At the r2SCAN with HSE06 band edges level, fluorine on the bromine site (FBr) in Cu₃P₄S₃Br₃ (Pnma, No. 62) (8d site (0.2, 0.05, 0.84), in equilibrium with the host's decomposition products) shows a ΔH_f (E_F = E_VBM + E_g/2) of 1.53 eV.

At the r2SCAN with HSE06 band edges level, interstitial H in Sr3Al3Ge2SbO14 (P321) (in the growth that favours it most) shows a ΔH_f (E_F = E_VBM + E_g/2) of 0.70 eV.

According to r2SCAN with HSE06 band edges, Mg on Cu's site in delafossite CuInO2 (R-3m) (in the growth that favours it most) has a ΔH_f (E_F = E_VBM + E_g/2) of 1.85 eV.

According to r2SCAN with HSE06 band edges, oxygen on the nitrogen site (ON) in CdGeN₂ (I4̄2d, No. 122) (Δμ from equilibrium with the host's decomposition products) has a ΔH_f (E_F = E_VBM + E_g/2) of -0.62 eV.

At the r2SCAN with HSE06 band edges level, the nitrogen self-interstitial (Nᵢ) in ZnCN₂ (I4̄2d, No. 122) (Δμ from equilibrium with the host's decomposition products) shows a ΔH_f (E_F = E_VBM + E_g/2) of 3.68 eV.

According to r2SCAN+rVV10 with HSE06 band edges, chlorine on the fluorine site (ClF) in PtOF₂ (Pca2₁, No. 29) (Wyckoff position 4a at (0.16, 0.73, 0.17), chemical potentials set by the host's decomposition phases) has a ΔH_f (E_F = E_VBM + E_g/2) of 0.91 eV.

At the r2SCAN+rVV10 with HSE06 band edges level, Te on Hg's site in HgCd7Te8 (F-43m) (in the growth that favours it most) (remark: further charges may be stable) shows a ΔH_f (E_F = E_VBM + E_g/2) of 1.44 eV.

At the r2SCAN with HSE06 band edges level, carbon on the nitrogen site (CN) in Ba₃NF₃ (P2₁/m, No. 11) (Δμ from equilibrium with the host's decomposition products) shows a ΔH_f (E_F = E_VBM + E_g/2) of 4.32 eV.

At the r2SCAN+rVV10 with HSE06 band edges level, Ga on Be's site in Be(H2PO2)2 (P41212) (in equilibrium with the phases into which the crystal would decompose) shows a ΔH_f (E_F = E_VBM + E_g/2) of 1.50 eV.

According to r2SCAN with HSE06 band edges, O vacancy in Sn(SO3)2 (P21/c) (site 4e at 0.27 0.16 0.21, in the growth that favours it most) has a ΔH_f (E_F = E_VBM + E_g/2) of 1.58 eV.

According to r2SCAN with HSE06 band edges, Li on Mg's site in MgBeS2 (I-42d) (in the growth that favours it most) has a ΔH_f (E_F = E_VBM + E_g/2) of -0.14 eV.

According to r2SCAN with HSE06 band edges, fluorine on the oxygen site (FO) in alpha-ZrW₂O₈ (Wyckoff position 4a at (0.48, 0.48, 0.48), chemical potentials most favourable to the defect) has a ΔH_f (E_F = E_VBM + E_g/2) of -0.37 eV.

At the r2SCAN+rVV10 with HSE06 band edges level, S vacancy in Cd5TeS4 (I-4m2) (site 4f at 0 0.5 0.64, in the growth that favours it most) shows a ΔH_f (E_F = E_VBM + E_g/2) of 1.29 eV.

According to r2SCAN with HSE06 band edges, indium on the cadmium site (InCd) in Cu₂CdGeTeS₃ (Cm, No. 8) (Δμ at the growth limit of lowest defect ΔH_f) has a ΔH_f (E_F = E_VBM + E_g/2) of 0.36 eV.

At the r2SCAN with HSE06 band edges level, magnesium on the indium site (MgIn) in alpha-CuInSe₂ (Δμ at the growth limit of lowest defect ΔH_f) shows a ΔH_f (E_F = E_VBM + E_g/2) of 0.32 eV.

At the r2SCAN+rVV10 with HSE06 band edges level, fluorine on the selenium site (FSe) in CdI2-type SnSe₂ (Δμ at the growth limit of lowest defect ΔH_f) (remark: further charges may be stable) shows a ΔH_f (E_F = E_VBM + E_g/2) of 0.28 eV.

According to r2SCAN+rVV10 with HSE06 band edges, a missing tellurium atom (VTe) in Hg₂CdTe₂Se (Cmc2₁, No. 36) (Δμ at the growth limit of lowest defect ΔH_f) (remark: further charges may be stable) has a ΔH_f (E_F = E_VBM + E_g/2) of 1.01 eV.

At the r2SCAN with HSE06 band edges level, the bismuth self-interstitial (Biᵢ) in Bi₂O₂(SO₄) (C2/c, No. 15) (Δμ at the growth limit of lowest defect ΔH_f) shows a ΔH_f (E_F = E_VBM + E_g/2) of 4.77 eV.

At the r2SCAN with HSE06 band edges level, arsenic on the nitrogen site (AsN) in alpha-Si₃N₄ (P31c, No. 159) (growth environment most conducive to this defect, lattice site 6c (0.0, 0.69, 0.04)) (remark: further charges may be stable) shows a ΔH_f (E_F = E_VBM + E_g/2) of 4.22 eV.

At the r2SCAN with HSE06 band edges level, oxygen on the tellurium site (OTe) in Nb₃Sb₂Te₅ (I4̄3m, No. 217) (position 12d, fractional coordinates 0.25, 0.5, 0, growth limit with the lowest E_form for this defect) shows a ΔH_f (E_F = E_VBM + E_g/2) of 3.21 eV.

At the r2SCAN+rVV10 with HSE06 band edges level, the platinum self-interstitial (Ptᵢ) in PtS₂ (R3̄m, No. 166) (Δμ at the growth limit of lowest defect ΔH_f) shows a ΔH_f (E_F = E_VBM + E_g/2) of 1.89 eV.

According to r2SCAN+rVV10 with HSE06 band edges, tin on the bismuth site (SnBi) in BiInS₃ (Pnma, No. 62) (Δμ at the growth limit of lowest defect ΔH_f) (remark: further charges may be stable) has a ΔH_f (E_F = E_VBM + E_g/2) of 0.61 eV.

At the r2SCAN+rVV10 with HSE06 band edges level, an interstitial hydrogen atom (Hᵢ) in ordered Cd₀.₅Zn₀.₅Te (P3m1, No. 156) (Δμ at the growth limit of lowest defect ΔH_f) shows a ΔH_f (E_F = E_VBM + E_g/2) of 2.08 eV.

According to r2SCAN+rVV10 with HSE06 band edges, the antimony self-interstitial (Sbᵢ) in stibnite Sb₂S₃ (Pnma, No. 62) (Δμ at the growth limit of lowest defect ΔH_f) has a ΔH_f (E_F = E_VBM + E_g/2) of 1.60 eV.

At the r2SCAN with HSE06 band edges level, sulfur on the selenium site (SSe) in ullmannite-type IrSbSe (Δμ at the growth limit of lowest defect ΔH_f) shows a ΔH_f (E_F = E_VBM + E_g/2) of 0.10 eV.

At the r2SCAN with HSE06 band edges level, a missing gallium atom (VGa) in ordered Ga₀.₁₂₅Al₀.₈₇₅N (Cm, No. 8) (Δμ at the growth limit of lowest defect ΔH_f) shows a ΔH_f (E_F = E_VBM + E_g/2) of 6.58 eV.

According to r2SCAN with HSE06 band edges, silver on the cadmium site (AgCd) in Suzuki-type Na₆CdCl₈ (Δμ at the growth limit of lowest defect ΔH_f) (remark: further charges may be stable) has a ΔH_f (E_F = E_VBM + E_g/2) of 0.50 eV.

According to r2SCAN with HSE06 band edges, an indium-on-sulfur antisite (InS) in CaIn₂S₄ (Cccm, No. 66) (Wyckoff position 8l (0.21, 0.93, 0), growth limit with the lowest defect formation energy) (remark: further charges may be stable) has a ΔH_f (E_F = E_VBM + E_g/2) of 2.18 eV.

At the r2SCAN with HSE06 band edges level, a boron-on-nitrogen antisite (BN) in Sr₃BN₃ (P4/mmm, No. 123) (Wyckoff position 2g (0, 0, 0.34), chemical potential limit giving the lowest defect formation energy) (remark: further charges may be stable) shows a ΔH_f (E_F = E_VBM + E_g/2) of 4.69 eV.

At the r2SCAN with HSE06 band edges level, a missing calcium atom (VCa) in CaB₂C₂ (I4/mcm, No. 140) (Δμ at the growth limit of lowest defect ΔH_f) shows a ΔH_f (E_F = E_VBM + E_g/2) of 3.91 eV.

At the r2SCAN+rVV10 with HSE06 band edges level, Mg on Al's site in Ag2GaAlTe4 (I-4) (in the growth that favours it most) shows a ΔH_f (E_F = E_VBM + E_g/2) of 0.11 eV.

At the r2SCAN with HSE06 band edges level, a zinc-on-cadmium antisite (ZnCd) in ordered Cd₀.₂Zn₀.₈O (I4̄m2, No. 119) (Δμ at the growth limit of lowest defect ΔH_f) (remark: Its formation energy is below zero at every Fermi level, so either the crystal takes up this defect in bulk, or a competing phase that would limit it isn't listed) shows a ΔH_f (E_F = E_VBM + E_g/2) of -0.23 eV.